DFT results

crystal; space group; method; width of the fully spin-polarized energy window below the VBM [eV]; absolute difference between majority- and minority-spin CBM energies [eV]
AcCmV2O8; I-4m2; r2SCAN; 0.49; 0.10